Computed values

formula & symmetry & system & functional & remark & result & observed \\
\hline
tetragonal Pd-Pt-Cu compound PdPt$_{5}$Cu$_{4}$ & P4/mmm & - & DFT (r2SCAN) & - & electrons per atom (filled shells, Pd 4d) 9.2; band centre from the Fermi level (filled shells, Pd 4d) -2.74 eV; electrons per atom (filled shells, Pt 5d) 9.1; band centre from the Fermi level (filled shells, Pt 5d) -3.02 eV; electrons per atom (filled shells, Cu 3d) 9.7; band centre from the Fermi level (filled shells, Cu 3d) -2.36 eV & - \\
hexagonal Ti-Ag-In compound TiAgIn & P6$_{3}$/mmc & - & r²SCAN+D3(BJ) & - & volume 18 Å³ per atom & - \\
monoclinic BaBiAs$_{2}$ (barium bismuth arsenide) & C2/m & - & r²SCAN+rVV10 & - & electrons per atom (filled shells, As 4s) 1.8; band centre from the Fermi level (filled shells, As 4s) -10.80 eV; electrons per atom (filled shells, As 4p) 3.9; band centre from the Fermi level (filled shells, As 4p) -2.91 eV & - \\
triclinic Ag-Ga-Sn compound Ag$_{5}$Ga$_{2}$Sn$_{2}$ & P$\bar{1}$ & - & DFT (r2SCAN) & - & volume 20 Å³ per atom & - \\
La2MgTiO6 & P21/c & - & DFT (PBE) & - & static dielectric constant 36 & static permittivity 29 (ceramic, microwave frequency) \\
rhombohedral MgCN$_{2}$(01$\bar{1}$2) covered by tetragonal CoSn$_{2}$(101) & - & - & r²SCAN+rVV10 with HSE06 band edges & this method failed a lab check: a barrier's change between two metals on one substrate & electron barrier 2.86 eV; hole barrier 2.16 eV & - \\
tetragonal Ca-Nb-Ru compound CaNbRu & P4/nmm & - & DFT (r2SCAN) & - & states at the Fermi level per eV per atom of its element (Ca 3d) 0.41; states at the Fermi level per eV per atom of its element (Nb 4d) 0.97; states at the Fermi level per eV per atom of its element (Ru 4d) 0.47 & - \\
rhombohedral tin sesquioxide & R$\bar{3}$ & substitutional F on the O site (FO), growth conditions giving the lowest defect formation energy & r²SCAN+rVV10 with HSE06 band edges & further charges may be stable & formation energy with Fermi level at valence band top (charge +1) -0.57 eV; formation energy with Fermi level at valence band top (charge 0) 1.66 eV; formation energy with Fermi level at valence band top (charge -1) 2.94 eV & - \\
orthorhombic Ca-Ir-Al compound CaIr$_{2}$Al$_{10}$(010) surface & Cmcm & - & DFT (r2SCAN) & - & surface energy 1.3 J/m² & - \\
La2CoIn & P4/mmm & - & DFT (r2SCAN) & - & electrons per atom (filled shells, La 5d) 2.3; band centre from the Fermi level (filled shells, La 5d) -1.74 eV; electrons per atom (filled shells, La 4f) 0.2; band centre from the Fermi level (filled shells, La 4f) -1.11 eV; electrons per atom (filled shells, Co 3d) 7.7; band centre from the Fermi level (filled shells, Co 3d) -2.01 eV & - \\
monoclinic Cs$_{6}$AuH$_{3}$F$_{2}$ & C2/m & - & r²SCAN+rVV10 & - & electron mass (along b) 0.27 m_e; electron mass (along c) 0.54 m_e; electron mass (normal to the bc plane) 7.9 m_e & - \\
cubic Lu$_{2}$Fe$_{2}$O$_{7}$ (lutetium iron oxide) & Fd$\bar{3}$m & - & r²SCAN+U & - & nearest neighbours (Fe–O) 1.94 Å; nearest neighbours (Lu–O) 2.15 Å & - \\
orthorhombic rubidium indium molybdate & Pnma & - & DFT (r2SCAN) & - & nearest neighbours (Mo–O) 1.71 Å; nearest neighbours (In–O) 2.13 Å; nearest neighbours (Rb–O) 2.81 Å & - \\
orthorhombic bismuth oxysulfide & Pnnm & uniaxial strain ∥ [001]: +1% & optB88-vdW & - & volume 18 Å³ per atom & - \\
alumotantite (aluminum tantalate) & - & Ta-on-Al antisite (TaAl), growth conditions giving the lowest defect formation energy & r²SCAN with HSE06 band edges & further charges may be stable & formation energy with Fermi level at valence band top (charge +2) -6.81 eV; formation energy with Fermi level at valence band top (charge +1) -2.82 eV; formation energy with Fermi level at valence band top (charge -1) 6.20 eV; formation energy with Fermi level at valence band top (charge -2) 10.78 eV & - \\
monoclinic TiRuO$_{4}$ (titanium ruthenium oxide) & P2$_{1}$/c & - & DFT (r2SCAN) & - & largest atomic moment 0.98 μB; magnetisation 0.00 T; lead of parallel spins over the best other order -163 meV per magnetic atom & - \\
SmPO4 & P21/c & - & DFT (r2SCAN) & - & electron Frohlich coupling 4.00; electron polaron binding 244 meV; electron polaron mass 3.9 m_e; mean longitudinal polar phonon 58 meV & - \\
Ruddlesden–Popper Na$_{2}$Eu$_{2}$Ti$_{3}$O$_{10}$ & - & - & DFT (r2SCAN) & - & plasma frequency 0.75 eV; rms Fermi velocity 0.81 ×10⁵ m/s; resistivity times mean free path 94.0 ×10⁻¹⁶ Ω m²; lowest plasma frequency 0.05 eV; highest plasma frequency 0.91 eV; resistivity times mean free path along best axis 62.7 ×10⁻¹⁶ Ω m² & - \\
Ac2Fe2Ge2N & C2/m & - & DFT (r2SCAN) & - & plasma frequency 1.40 eV; rms Fermi velocity 2.57 ×10⁵ m/s; resistivity times mean free path 70.5 ×10⁻¹⁶ Ω m²; lowest plasma frequency 1.24 eV; highest plasma frequency 1.63 eV; resistivity times mean free path along best axis 58.7 ×10⁻¹⁶ Ω m² & - \\
trigonal Ti$_{2}$TaS$_{6}$ (titanium tantalum sulfide) & P$\bar{3}$1m & - & r²SCAN+rVV10 & - & computed band gap 0.0 eV & - \\
orthorhombic Cs$_{2}$CoMnS$_{4}$ (cesium cobalt manganese sulfide) & Fddd & - & r²SCAN+rVV10 & - & energy above hull 5 meV/atom; cohesive energy 3.85 eV/atom; density 3.74 g/cm³ & - \\
orthorhombic Ta-Al compound Ta$_{2}$Al$_{3}$ & Fdd2 & - & HISS+SOC & - & density of states within about 0.2 eV of the Fermi level 0.454 states/eV per atom & - \\
Nb3Cu & Cmmm & - & r²SCAN+rVV10 & - & density of states within about 0.2 eV of the Fermi level 0.763 states/eV per atom; mean Fermi velocity 4.391 10⁵ m/s & - \\
monoclinic MnSbSe$_{4}$ & P2/m & T/K = 600 & r²SCAN+rVV10 & - & median speed (heat carriers along the worst direction) 1.0 km/s; median lifetime (heat carriers along the worst direction) 20 ps & - \\